According to r²SCAN, triclinic LiP₈Sc in P-1, No. 2 has a unit cell volume (10 atoms) of 196.7 Å³ and a volume per atom of 19.67 Å³.
At the GGA-PBE level, monoclinic CoPtSi₄ in C2/m, No. 12 shows a cell volume V of 173.8 Å³ and a number of formula units Z of 2.
According to r²SCAN, tetragonal LiO₂RbZn in I-4m2, No. 119 has a unit cell volume (10 atoms) of 139.9 Å³.
According to r²SCAN, monoclinic BMgNaO₃ in C2/c, No. 15 has a conventional cell volume (24 atoms) of 236.0 Å³.
At the GGA-PBEsol level, orthorhombic AlAs₄BIn₂ in Pmm2, No. 25 shows a cell volume of 185.2 Å³ and a number of atoms in the cell of 8.
At the EAM (force field) level, tetragonal Co₃NiPt₄ in I4/mmm, No. 139 shows a cell volume V of 205.1 Å³ and a number of formula units Z of 2.
According to r²SCAN, hexagonal HfPd₆Ta in P6₃/mmc, No. 194 has a conventional cell volume of 247.5 Å³ and a number of formula units Z of 2.
According to HSE, cubic Rh₂TiZn in Fm-3m, No. 225 has a unit cell volume of 219.9 Å³, a number of atoms in the cell of 16 and a volume per atom of 13.74 Å³.
At the PET-MAD-S 1.6 (machine-learned potential) level, rhombohedral Ga₈Pt₆Si in R-3, No. 148 shows a volume of the conventional unit cell (hexagonal axes) of 731.4 Å³, a number of formula units Z of 3 and a volume per atom of 16.25 Å³.
At the r²SCAN level, triclinic BiGaO₈V₂ in P-1, No. 2 shows a cell volume of 280.7 Å³ and a number of formula units Z of 2.
At the GGA-PBEsol level, tetragonal FeIr₃ in I4/mmm, No. 139 shows a volume of the unit cell (8 atoms) of 107.1 Å³.
According to r2SCAN+rVV10, rhombohedral O₂₈ReS₄Sb₅ in R3, No. 146 has a unit-cell volume (hexagonal axes) of 1386 Å³ and a number of atoms in the cell of 114.